Au5InGe (space group P4/mmm)
functional: r2SCAN meta-GGA
reflectance at 450 nm: 62 %
reflectance at 550 nm: 69 %
reflectance at 633 nm: 74 %
reflectance at 650 nm: 75 %

V3AuC2 (space group P6_3/mmc, no. 194)
functional: r2SCAN meta-GGA
reflectance at 450 nm: 51 %
reflectance at 550 nm: 56 %
reflectance at 633 nm: 61 %
reflectance at 650 nm: 60 %

La4Ag3 (space group I4/mmm, no. 139)
functional: r2SCAN meta-GGA
reflectance at 450 nm: 53 %
reflectance at 550 nm: 59 %
reflectance at 633 nm: 61 %
reflectance at 650 nm: 60 %

SrCaAg2Bi2 (space group P-3m1, no. 164)
functional: r²SCAN+rVV10
reflectance at 450 nm: 58 %
reflectance at 550 nm: 57 %
reflectance at 633 nm: 50 %
reflectance at 650 nm: 49 %

CaPd2P2 (space group P4/mmm)
functional: r2SCAN meta-GGA
reflectance at 450 nm: 37 %
reflectance at 550 nm: 41 %
reflectance at 633 nm: 43 %
reflectance at 650 nm: 44 %

MnFe (space group P4/nmm, no. 129)
functional: r2SCAN meta-GGA
reflectance at 450 nm: 56 %
reflectance at 550 nm: 58 %
reflectance at 633 nm: 57 %
reflectance at 650 nm: 57 %

BaSrNi3 (space group P3m1)
functional: r²SCAN+rVV10
reflectance at 450 nm: 47 %
reflectance at 550 nm: 47 %
reflectance at 633 nm: 49 %
reflectance at 650 nm: 50 %

TaV3Mo8 (space group Cmmm)
functional: r2SCAN meta-GGA
reflectance at 450 nm: 58 %
reflectance at 550 nm: 59 %
reflectance at 633 nm: 61 %
reflectance at 650 nm: 62 %

Y4AlSe3 (space group Cmmm)
functional: r²SCAN+rVV10
reflectance at 450 nm: 34 %
reflectance at 550 nm: 37 %
reflectance at 633 nm: 42 %
reflectance at 650 nm: 43 %

Ti4C2S (space group Cmcm, no. 63)
functional: r2SCAN meta-GGA
reflectance at 450 nm: 44 %
reflectance at 550 nm: 48 %
reflectance at 633 nm: 52 %
reflectance at 650 nm: 53 %

IrPd3B2 (space group C2/m)
functional: r2SCAN meta-GGA
reflectance at 450 nm: 48 %
reflectance at 550 nm: 50 %
reflectance at 633 nm: 54 %
reflectance at 650 nm: 54 %

ScCu6Ga4 (space group P-6m2)
functional: r2SCAN meta-GGA
reflectance at 450 nm: 56 %
reflectance at 550 nm: 61 %
reflectance at 633 nm: 62 %
reflectance at 650 nm: 62 %

AgMn2S4 (space group Fd-3m, no. 227)
functional: r2SCAN meta-GGA
reflectance at 450 nm: 33 %
reflectance at 550 nm: 31 %
reflectance at 633 nm: 30 %
reflectance at 650 nm: 31 %

La2Ni4InAl (space group P-3m1, no. 164)
functional: r2SCAN meta-GGA
reflectance at 450 nm: 46 %
reflectance at 550 nm: 53 %
reflectance at 633 nm: 58 %
reflectance at 650 nm: 57 %

BaMgRhAl2 (space group P4/mmm, no. 123)
functional: r2SCAN meta-GGA
reflectance at 450 nm: 49 %
reflectance at 550 nm: 44 %
reflectance at 633 nm: 42 %
reflectance at 650 nm: 42 %

Ba2PdCu (space group R3m, no. 160)
functional: r²SCAN+rVV10
reflectance at 450 nm: 41 %
reflectance at 550 nm: 38 %
reflectance at 633 nm: 44 %
reflectance at 650 nm: 44 %